Calculated properties

Task: estimate the r²SCAN result for magnesium zirconium nitride (MgZrN2) (No. 141) (temp. 600 K).
Answer: phonon thermal conductivity in the a direction inside one 100 nm grain 4.0 W/m-K, grain-interior phonon thermal conductivity parallel to b at 100 nm grain size 4.0 W/m-K and c-axis κph within one 100 nm crystallite 3.5 W/m-K

Task: estimate the r²SCAN result for intermetallic Zr2Pt2GaBi (No. 122) (temp. 600 K).
Answer: phonon thermal conductivity in the a direction inside one 100 nm grain 2.8 W/m-K, grain-interior phonon thermal conductivity parallel to b at 100 nm grain size 2.8 W/m-K and c-axis κph within one 100 nm crystallite 2.5 W/m-K

Task: estimate the r²SCAN result for MgHgO2 (R-3m) (at 300 K).
Answer: phonon thermal conductivity in the a direction inside one 100 nm grain 13 W/m-K, grain-interior phonon thermal conductivity parallel to b at 100 nm grain size 13 W/m-K and c-axis κph within one 100 nm crystallite 16 W/m-K

Q: What does r²SCAN give for niobium dioxide (NbO2) (No. 88) (temp. 300 K)?
A: The phonon thermal conductivity in the a direction inside one 100 nm grain is 5.1 W/m-K, the grain-interior phonon thermal conductivity parallel to b at 100 nm grain size is 5.1 W/m-K and the c-axis κph within one 100 nm crystallite is 7.1 W/m-K.

Q: What does r²SCAN give for Y3(BO3)S3 (No. 2) (temp. 300 K)?
A: The phonon thermal conductivity in the a direction inside one 100 nm grain is 2.8 W/m-K, the grain-interior phonon thermal conductivity parallel to b at 100 nm grain size is 1.9 W/m-K and the c-axis κph within one 100 nm crystallite is 2.2 W/m-K.

Q: What does r²SCAN give for CuCrGeS4 (No. 74) (temp. 300 K)?
A: The phonon thermal conductivity in the a direction inside one 100 nm grain is 4.2 W/m-K, the grain-interior phonon thermal conductivity parallel to b at 100 nm grain size is 4.1 W/m-K and the c-axis κph within one 100 nm crystallite is 3.9 W/m-K.

Q: What does r2SCAN+U give for tin vanadium oxide (SnV3O8) (No. 1) (temp. 600 K)?
A: The phonon thermal conductivity in the a direction inside one 100 nm grain is 4.1 W/m-K, the grain-interior phonon thermal conductivity parallel to b at 100 nm grain size is 4.3 W/m-K and the c-axis κph within one 100 nm crystallite is 3.4 W/m-K.

Task: estimate the r²SCAN result for CdZnSi2P4 (I-4) (at 600 K).
Answer: phonon thermal conductivity in the a direction inside one 100 nm grain 3.0 W/m-K, grain-interior phonon thermal conductivity parallel to b at 100 nm grain size 3.0 W/m-K and c-axis κph within one 100 nm crystallite 2.7 W/m-K

Task: estimate the r2SCAN+U result for Sr2MnAsO6 (No. 87) (temp. 300 K).
Answer: phonon thermal conductivity in the a direction inside one 100 nm grain 4.7 W/m-K, grain-interior phonon thermal conductivity parallel to b at 100 nm grain size 4.7 W/m-K and c-axis κph within one 100 nm crystallite 3.0 W/m-K

Task: estimate the r2SCAN+rVV10 result for TiP2Se6 (No. 146) (temp. 300 K).
Answer: phonon thermal conductivity in the a direction inside one 100 nm grain 3.2 W/m-K, grain-interior phonon thermal conductivity parallel to b at 100 nm grain size 3.2 W/m-K and c-axis κph within one 100 nm crystallite 0.61 W/m-K

Q: What does r2SCAN+rVV10 give for Sn2SeS (No. 31) (temp. 300 K)?
A: The phonon thermal conductivity in the a direction inside one 100 nm grain is 2.4 W/m-K, the grain-interior phonon thermal conductivity parallel to b at 100 nm grain size is 0.56 W/m-K and the c-axis κph within one 100 nm crystallite is 1.2 W/m-K.

Task: estimate the r2SCAN+rVV10 result for SrCaZnSbAs (No. 36) (temp. 600 K).
Answer: phonon thermal conductivity in the a direction inside one 100 nm grain 1.4 W/m-K, grain-interior phonon thermal conductivity parallel to b at 100 nm grain size 0.89 W/m-K and c-axis κph within one 100 nm crystallite 0.90 W/m-K

Task: estimate the r²SCAN result for BaSr2Si3O9 (No. 2) (temp. 300 K).
Answer: phonon thermal conductivity in the a direction inside one 100 nm grain 1.2 W/m-K, grain-interior phonon thermal conductivity parallel to b at 100 nm grain size 1.2 W/m-K and c-axis κph within one 100 nm crystallite 1.2 W/m-K

Q: What does r2SCAN+U give for magnesium vanadium oxide (Mg5VO6) (No. 12) (temp. 300 K)?
A: The phonon thermal conductivity in the a direction inside one 100 nm grain is 18 W/m-K, the grain-interior phonon thermal conductivity parallel to b at 100 nm grain size is 16 W/m-K and the c-axis κph within one 100 nm crystallite is 18 W/m-K.

Task: estimate the r2SCAN+U result for Sr4CrMoO8 (C2/m) (at 600 K).
Answer: phonon thermal conductivity in the a direction inside one 100 nm grain 2.6 W/m-K, grain-interior phonon thermal conductivity parallel to b at 100 nm grain size 2.1 W/m-K and c-axis κph within one 100 nm crystallite 2.6 W/m-K

Task: estimate the r²SCAN result for orthorhombic ε-gallium(III) oxide (temp. 600 K).
Answer: phonon thermal conductivity in the a direction inside one 100 nm grain 2.2 W/m-K, grain-interior phonon thermal conductivity parallel to b at 100 nm grain size 1.8 W/m-K and c-axis κph within one 100 nm crystallite 1.6 W/m-K

Q: What does r²SCAN give for strontium zirconium nitride (Sr4ZrN4) (No. 2) (temp. 600 K)?
A: The phonon thermal conductivity in the a direction inside one 100 nm grain is 1.4 W/m-K, the grain-interior phonon thermal conductivity parallel to b at 100 nm grain size is 1.4 W/m-K and the c-axis κph within one 100 nm crystallite is 1.4 W/m-K.

Q: What does r²SCAN give for OsPS (P21/c) (at 600 K)?
A: The phonon thermal conductivity in the a direction inside one 100 nm grain is 10 W/m-K, the grain-interior phonon thermal conductivity parallel to b at 100 nm grain size is 9.8 W/m-K and the c-axis κph within one 100 nm crystallite is 11 W/m-K.

Task: estimate the r2SCAN+rVV10 result for gold(I) fluoride (AuF) (No. 62) (temp. 600 K).
Answer: phonon thermal conductivity in the a direction inside one 100 nm grain 1.1 W/m-K, grain-interior phonon thermal conductivity parallel to b at 100 nm grain size 8.4 W/m-K and c-axis κph within one 100 nm crystallite 0.86 W/m-K

Task: estimate the r²SCAN result for yttrium calcium oxoborate (Ca4YO(BO3)3) (No. 8) (temp. 300 K).
Answer: grain-interior phonon thermal conductivity parallel to b at 100 nm grain size 1.4 W/m-K

Q: What does r2SCAN+U give for barium iron indium oxide (Ba2FeInO5) (No. 36) (temp. 300 K)?
A: The phonon thermal conductivity in the a direction inside one 100 nm grain is 3.0 W/m-K, the grain-interior phonon thermal conductivity parallel to b at 100 nm grain size is 1.1 W/m-K and the c-axis κph within one 100 nm crystallite is 1.4 W/m-K.

Task: estimate the r²SCAN result for Zn2SnGeP4 (No. 82) (temp. 600 K).
Answer: phonon thermal conductivity in the a direction inside one 100 nm grain 6.1 W/m-K, grain-interior phonon thermal conductivity parallel to b at 100 nm grain size 6.1 W/m-K and c-axis κph within one 100 nm crystallite 5.6 W/m-K

Task: estimate the r²SCAN result for double perovskite Sr2GdSbO6 (temp. 600 K).
Answer: phonon thermal conductivity in the a direction inside one 100 nm grain 1.6 W/m-K, grain-interior phonon thermal conductivity parallel to b at 100 nm grain size 1.5 W/m-K and c-axis κph within one 100 nm crystallite 1.5 W/m-K

Task: estimate the r²SCAN result for AgCuPS4 (No. 82) (temp. 300 K) (remark: metallic, and in good metals electrons carry most of the heat; the lattice part leaves out scattering by electrons, so may be too high).
Answer: phonon thermal conductivity in the a direction inside one 100 nm grain 1.0 W/m-K, grain-interior phonon thermal conductivity parallel to b at 100 nm grain size 1.0 W/m-K and c-axis κph within one 100 nm crystallite 0.75 W/m-K